Na4Bi2O5 (space group P-1) / r²SCAN / unit cell volume (22 atoms): 343.6 Å³ / volume per atom: 15.62 Å³
Mg2Sn5 (space group P4/mbm) / PET-MAD-S 1.6 (machine-learned potential) / unit cell volume (Z = 2): 351.8 Å³